With r2SCAN meta-GGA, we obtain for Sr2Au3In4Bi (space group P-4m2) a convex hull distance ΔE_hull of 81 meV atom⁻¹, an E_coh of 3.12 eV/atom, a total DOS at the Fermi energy of 0.32 per eV per atom, a bare linear specific-heat coefficient γ_b of 7.6 mJ/(mol K²), a volumetric mass density of 9.00 g/cc and a formation energy E_f calculated with spin–orbit coupling (SOC) of -0.545 eV/atom.

Calculations on Ti4Pd5Zn (space group P4/mmm) with r2SCAN meta-GGA yield a convex hull distance ΔE_hull of 27 meV atom⁻¹, an E_coh of 4.64 eV/atom, a total DOS at the Fermi energy of 0.70 per eV per atom, a bare linear specific-heat coefficient γ_b of 16.4 mJ/(mol K²) and a volumetric mass density of 8.65 g/cc.